DFT results

| Formula | Symmetry | Case | Functional | Remark | Result | expt. |
|---|---|---|---|---|---|---|
| ordered In₀.₇₅Ga₀.₂₅P₀.₇₅As₀.₂₅ | Pm | -2.25% biaxial strain in (001), no Poisson relaxation | PBEsol | - | lowest optical phonon at the zone centre (negative if imaginary) 47.87 cm⁻¹ | - |
| ordered SrAg₂Sn₀.₅Ge₁.₅ | P4̄m2 | neutral vacancy on the Ag sublattice (site 2 of 3), 30 atoms per supercell | r²SCAN | - | density of states within about 0.4 eV of the Fermi level 0.449 states/eV per atom | - |
| black phosphorus | - | - | r2SCAN+rVV10 | - | sunlight absorbed by an opaque piece 66 %; daylight through a 10 nm film 48 %; width of hyperbolic range 0.00 eV; mean interband ε2 from 800 to 2500 nm 1.5 | - |
| CaNiAu | Imma | - | r²SCAN | - | plasma frequency 3.42 eV; rms Fermi velocity 4.59 ×10⁵ m/s; resistivity times mean free path 20.2 ×10⁻¹⁶ Ω m²; lowest plasma frequency 3.18 eV; highest plasma frequency 3.73 eV; resistivity times mean free path along best axis 17.9 ×10⁻¹⁶ Ω m² | - |
| VSb2Se4 | C2/m | - | HSE06 | - | computed least direct gap 1.24 eV | - |
| Zr₄PtAu | P4/mcc | - | r²SCAN | - | unscreened plasma energy of free electrons 2.48 eV; least unscreened plasma energy over polarisations 2.20 eV; lowest plasmon 14.80 eV; plasmonic quality −ε1/ε2 at 633 nm 0.36; sunlight absorbed by an opaque piece 36 %; daylight through a 10 nm film 25 % | - |
| aluminum monosulfide | C2/m | - | r2SCAN+rVV10 | - | energy above hull 97 meV/atom; cohesive energy 4.36 eV/atom; density 2.14 g/cm³ | - |
| Pd₂Au₅In | Pbam | - | r²SCAN | - | permittivity at 633 nm (ε1) -8.7; permittivity at 633 nm (ε2) 12 | - |
| post-perovskite ferric oxide | Cmcm | - | r2SCAN+U | - | energy of formation -1.53 eV/atom | Fe2O3 (α, R-3c): formation enthalpy -196.5 kcal/mol (298 K) |
| Hf2Ni | I4/mcm | (112) surface, no spin | r²SCAN | - | surface energy 2.13 J/m2 | - |
| nichromite (nickel chromite) | - | - | PBEsol | - | elastic constant C33 230 GPa; elastic constant C44 50.8 GPa; elastic constant C66 50.8 GPa | C44 83.5 GPa (spinel) |
| MoSeS on MoTe2 | - | - | r2SCAN+rVV10 | - | binding energy 17.44 meV/Å²; spacing 3.619 Å; interface dipole 0.128 eV | - |
| YAgSSe | Cmm2 | - | HSE06 | - | computed smallest direct gap 1.839 eV; hole mass (harmonic mean over directions) 0.550 m_e | - |
| CuMg₂AlSe₄ | I4̄2m | electrons as charge carriers | r2SCAN with spin–orbit coupling | - | highest power factor over relaxation time (300 K) 1.7 ×10¹⁰ W/(m K² s); highest power factor over relaxation time (600 K) 4.7 ×10¹⁰ W/(m K² s); highest power factor over relaxation time (900 K) 11 ×10¹⁰ W/(m K² s) | - |
| KSbO3-type La₃Ir₃O₁₁ | - | neutral vacancy on the O sublattice, lattice site 8e, (x, y, z) = (0.14, 0.14, 0.14), at the O-rich chemical potential | r²SCAN | - | unrelaxed formation energy 4.53 eV | - |
| CaAg₂TiS₄ | I4̄2m | - | r²SCAN | - | energy above hull 69 meV/atom; cohesive energy 4.20 eV/atom; density 3.70 g/cm³ | - |
| Fm-3m SrSe(100) on Pm-3m Na3OCl(100), fit 2 | - | - | r2SCAN+rVV10 | - | work of separation 0.517 J/m²; shortest distance across 2.52 Å; interface dipole 0.839 eV | - |
| Zn₆GaAlSb₄Te₅(011) | P2₁ | - | r2SCAN+rVV10 | may be polar | surface energy 0.53 J/m2 | - |
| Mg₂ZrRh₂(001) | I4/mmm | - | r²SCAN | - | surface energy 0.66 J/m2 | - |
| cesium hexabromotungstate(V) | R3m | - | r2SCAN+U+rVV10 | - | gap slope with pressure -126 meV/GPa; computed gap slope with log volume 1.39 eV; computed least direct gap slope with log volume 0.53 eV; log moment slope with log volume -0.05; hydrostatic bulk modulus 11.0 GPa | - |
| HfPt₂ | I4/mmm | - | HSE06 | - | density of states within about 0.2 eV of the Fermi level 0.417 states/eV per atom; mean Fermi velocity 5.401 10⁵ m/s | - |
| BeB₉O₁₃(OH)₃ | P1 | - | the RPA on the volume (on r2SCAN's orbitals) | - | volume by the RPA 7.00 Å³ per atom | - |
| Ca₂LaInTe₄ | P2/m | - | r2SCAN+rVV10 | - | quadrupole coupling size (In) 10.6 MHz; highest NQR line (In) 1.76 MHz | - |
| neodymium diselenide | P2₁/c | - | HSE06 | 4f levels left out | computed least direct gap 1.21 eV | - |
| VRh₆Sn | P4/mmm | - | r²SCAN | - | field gradient Vzz (V) 0.02 ×10²¹ V/m²; field gradient Vzz (Sn) 3.49 ×10²¹ V/m²; field gradient's asymmetry (Sn) 0.00 | - |
| C16H13NO3S2 | P21 | - | r2SCAN+rVV10 shifted to the HSE06 gap | - | onset of direct absorption at 1 per μm 3.37 eV; computed onset above band gap 0.01 eV; onset of direct absorption at 10 per μm 3.37 eV; direct absorption at 589 nm 0.00 per μm; efficiency of an ideal solar cell 0.5 μm thick by direct absorption 1.9 % | - |
| MgScCrS₄ | Imma | - | r²SCAN | - | computed band gap 1.76 eV | - |
| YSbO₄ | P2₁/c | - | r2SCAN+D3(BJ) | - | static permittivity 20.7 | - |
| VMo2TaS8 | Pmm2 | - | r2SCAN+D3(BJ) | - | longest distance from V to its first shell of neighbours 2.375 Å | - |
| La₃Au₅Si₂ | P6̄m2 | spin-restricted | r²SCAN | - | density 10.21 g/cm³; cohesive energy 4.59 eV/atom; states at Fermi level 0.524 per eV per atom | - |
| BaZnSn | P63/mmc | (10-10) surface, ending in Zn (out of ZnSn) over Sn (out of ZnSn) and 2 Ba | r²SCAN | - | surface energy 0.65 J/m2 | - |
| SrLaO₂I | Cmcm | - | r2SCAN+rVV10 | - | mean electron mass 1.30 m_e | - |